formula	symmetry	case	theory	remark	resistivity ρ at 300 K [μΩ cm]	experiment
Hf2NbC3	P-3m1	-	r2SCAN	-	26.0	-
AlB2-type tantalum diboride	-	-	PBEsol	doubtful: two programs disagree under PBEsol	9.5	resistivity = 33 μΩ cm (AlB2 type)
Hf3ZrMo2N6	P-6m2	-	PBEsol	doubtful	153.2	-
NiPtCuGa	Pmmm	-	r2SCAN	-	12.0	-
ordered Ba0.5Sr0.5ZnSi0.5Ge0.5	P3m1	-	r2SCAN	doubtful	72.7	-
MgNi3B2	Cccm	-	r2SCAN	-	24.4	-
LaSi2	P6/mmm	-	r2SCAN	doubtful	35.8	LaSi2 (I41/amd): resistivity = 236 μΩ cm (293 K)
WCu4	I4/mmm	-	PBEsol	-	7.9	-
Ba3Al2Si2	Immm	-	r2SCAN	-	88.0	-
La5Ru3Ga2	I213	-	r2SCAN	-	240.0	-
MgCuGa	P-62m	-	PBEsol	-	10.9	-
CaZnGe	P63/mmc	on the lattice of CaZnSi	PBEsol	doubtful	78.6	-
ordered Hf1.5Zr0.5NS	P3m1	-	PBEsol	-	23.5	-
Bi2InSe4	R-3m	-	PBEsol with spin–orbit coupling	-	270.0	-
La2RhIrB2N2	P-4m2	-	PBEsol with spin–orbit coupling	-	23.0	-
MgPtIn	F-43m	-	r2SCAN	-	6.6	-
Heusler Ni2ZrGa	Fm-3m	-	r2SCAN	-	120.0	-
Sc3GaO	Pm-3m	-	PBEsol	-	26.2	-
La5Sb3Br	P63/mcm	-	PBEsol with spin–orbit coupling	-	60.0	-
YNb2Al4	I4/mmm	-	r2SCAN	-	25.5	-
CdAu5Al	P4/mmm	-	PBEsol	-	8.7	-
WRu	R3	-	r2SCAN	doubtful	308.5	-
TiMoN	P31m	-	r2SCAN	-	50.4	-
Zr2CSb	P63/mmc	-	r2SCAN	-	27.0	-